First-principles data

strontium calcium gold nitride (SrCaAuN) (space group Cmcm, no. 63) by DFT (PBEsol) → cell volume 335.8 Å³, number of formula units Z 4
silicon (Si) (space group P6$_3$/mmc, no. 194) by PET-OMat-S (machine-learned potential) → cell volume 58.11 Å³, number of atoms in the cell 4
Y$_7$Th$_2$C$_3$N$_3$F$_6$ (space group P3m1, no. 156) by r2SCAN meta-GGA → cell volume 319.6 Å³, number of atoms in the cell 21
manganese aluminum oxide (Mn$_2$Al$_2$O$_7$) (space group P$\bar{1}$, no. 2) by r2SCAN meta-GGA → cell volume (Z = 2) 197.8 Å³
In4P2AsSb (space group P3m1) by PET-OMat-S (machine-learned potential) → cell volume 237.2 Å³, number of formula units Z 1
scandium zirconium nitride (Sc$_2$ZrN) (space group Immm, no. 71) by HSE06 hybrid DFT → cell volume 146.5 Å³, number of atoms in the cell 8
wurtzite Si$_{0.5}$Ge$_{0.5}$ by r2SCAN meta-GGA → cell volume (4 atoms) 85.13 Å³, volume per atom 21.28 Å³
Au$_5$Ag$_3$Sn$_8$ intermetallic (space group P$\bar{3}$m1, no. 164) by PET-OMat-S (machine-learned potential) → cell volume (Z = 1) 383.9 Å³
Cu2CdGeS4 (space group I-42m) by PET-OMAD-S (machine-learned potential) → cell volume (16 atoms) 309.2 Å³, volume per atom 19.33 Å³
Na$_4$Pt$_6$Ga$_7$ intermetallic (space group Im$\bar{3}$m, no. 229) by r2SCAN meta-GGA → cell volume (34 atoms) 591.6 Å³, volume per atom 17.40 Å³
yttrium scandium aluminum oxide (Y$_2$ScAlO$_6$) (space group R3, no. 146) by DFT (PBEsol) → cell volume (hexagonal axes, 30 atoms) 342.6 Å³
ideal β-cristobalite germania by DFT (PBE) → cell volume (Z = 8) 511.1 Å³
cadmium indium iodide (CdIn$_4$I$_6$) (space group P4/mnc, no. 128) by r²SCAN+rVV10 → cell volume (22 atoms) 781.7 Å³, volume per atom 35.53 Å³
hafnium tantalum niobium carbide (HfTaNbC$_2$) (space group Imm2, no. 44) by r2SCAN meta-GGA → cell volume (10 atoms) 137.8 Å³
B$_2$PSb (space group I$\bar{4}$2d, no. 122) by PET-MAD-S 1.6 (machine-learned potential) → cell volume (16 atoms) 231.2 Å³
silica (SiO$_2$) (space group I4/mcm, no. 140) by DFT (PBE) → cell volume 178.3 Å³, number of formula units Z 4